Calculated properties

We ran r2SCAN meta-GGA on ordered W0.75Mo0.25O3 (space group No. 107) (-1.2% axial strain in the [100] direction) (remark: doubtful) and found that its imaginary refractive index (589 nm) is 0.447.